{"compound": "MnCoYO5", "space_group": "P-1", "method": "r2SCAN+U", "remark": "the magnetic order is undecided", "maximum local magnetic moment [Bohr magnetons]": 2.59, "volume magnetization μ_0M [T]": 0.39, "FM stabilisation energy against the most favourable competing order [meV per magnetic atom]": 0.0}
{"compound": "NiHo2BaO5", "space_group": "Immm", "method": "r²SCAN", "remark": "4f moments left out", "maximum local magnetic moment [Bohr magnetons]": 1.53, "volume magnetization μ_0M [T]": 0.00, "FM stabilisation energy against the most favourable competing order [meV per magnetic atom]": -89}
{"compound": "Pr3NiTe", "space_group": "Cmcm", "method": "r²SCAN", "remark": "4f moments left out; the magnetic order is undecided", "maximum local magnetic moment [Bohr magnetons]": 0.06, "volume magnetization μ_0M [T]": 0.03, "spin polarization ratio at the Fermi energy (absolute value) [%]": 35}
{"compound": "ZrV2O6", "space_group": "Pbcn", "method": "r2SCAN+U", "remark": "the magnetic order is undecided", "maximum local magnetic moment [Bohr magnetons]": 0.80, "volume magnetization μ_0M [T]": 0.25, "FM stabilisation energy against the most favourable competing order [meV per magnetic atom]": 1}
{"compound": "WTiLa2S6", "space_group": "P-1", "method": "r2SCAN+rVV10", "maximum local magnetic moment [Bohr magnetons]": 0.83, "volume magnetization μ_0M [T]": 0.01, "spin polarization ratio at the Fermi energy (absolute value) [%]": 17, "FM stabilisation energy against the most favourable competing order [meV per magnetic atom]": -11}
{"compound": "MoSn2O4", "space_group": "P4/nmm", "method": "r2SCAN+rVV10", "maximum local magnetic moment [Bohr magnetons]": 0.62, "volume magnetization μ_0M [T]": 0.00, "spin polarization ratio at the Fermi energy (absolute value) [%]": 0.00, "FM stabilisation energy against the most favourable competing order [meV per magnetic atom]": -47}
{"compound": "AuMn2Te6", "space_group": "Pbca", "method": "r²SCAN", "maximum local magnetic moment [Bohr magnetons]": 4.30, "volume magnetization μ_0M [T]": 0.00, "spin polarization ratio at the Fermi energy (absolute value) [%]": 0.00, "FM stabilisation energy against the most favourable competing order [meV per magnetic atom]": -47}
{"compound": "Ti3S4F", "space_group": "P1", "method": "r2SCAN+rVV10", "maximum local magnetic moment [Bohr magnetons]": 0.65, "volume magnetization μ_0M [T]": 0.01, "spin polarization ratio at the Fermi energy (absolute value) [%]": 8}
{"compound": "MnBiCa2O6", "space_group": "P21/c", "method": "HSE", "maximum local magnetic moment [Bohr magnetons]": 3.30, "volume magnetization μ_0M [T]": 0.00, "FM stabilisation energy against the most favourable competing order [meV per magnetic atom]": -12}
{"compound": "Mg2CoH6", "space_group": "P42/mnm", "method": "r²SCAN", "maximum local magnetic moment [Bohr magnetons]": 0.77, "volume magnetization μ_0M [T]": 0.15, "spin polarization ratio at the Fermi energy (absolute value) [%]": 100, "FM stabilisation energy against the most favourable competing order [meV per magnetic atom]": 20}
{"compound": "Cr6Al13Li9O30", "space_group": "P-1", "method": "r2SCAN+U", "maximum local magnetic moment [Bohr magnetons]": 2.95, "volume magnetization μ_0M [T]": 0.00, "spin polarization ratio at the Fermi energy (absolute value) [%]": 0.00, "FM stabilisation energy against the most favourable competing order [meV per magnetic atom]": -290}
{"compound": "Mn2Ni8Ga3Al2Si", "space_group": "R-3m", "method": "r²SCAN", "remark": "the magnetic order is undecided", "maximum local magnetic moment [Bohr magnetons]": 3.59, "volume magnetization μ_0M [T]": 0.55, "spin polarization ratio at the Fermi energy (absolute value) [%]": 13, "FM stabilisation energy against the most favourable competing order [meV per magnetic atom]": 3.8}
{"compound": "AlFe3Ho2", "space_group": "R-3m", "method": "r²SCAN", "remark": "4f moments left out", "maximum local magnetic moment [Bohr magnetons]": 2.52, "volume magnetization μ_0M [T]": 0.00, "spin polarization ratio at the Fermi energy (absolute value) [%]": 0.00, "FM stabilisation energy against the most favourable competing order [meV per magnetic atom]": -91}
{"compound": "Fe2Mn", "space_group": "Cmcm", "method": "r²SCAN", "remark": "the magnetic order is undecided", "maximum local magnetic moment [Bohr magnetons]": 3.61, "volume magnetization μ_0M [T]": 2.78, "spin polarization ratio at the Fermi energy (absolute value) [%]": 52}
{"compound": "RuCoBO5", "space_group": "C2/c", "method": "r2SCAN+U", "maximum local magnetic moment [Bohr magnetons]": 2.55, "volume magnetization μ_0M [T]": 0.00, "FM stabilisation energy against the most favourable competing order [meV per magnetic atom]": -102}
{"compound": "MnZrP2S", "space_group": "P21/m", "method": "r2SCAN+rVV10", "maximum local magnetic moment [Bohr magnetons]": 3.98, "volume magnetization μ_0M [T]": 0.00, "spin polarization ratio at the Fermi energy (absolute value) [%]": 0.00, "FM stabilisation energy against the most favourable competing order [meV per magnetic atom]": -28}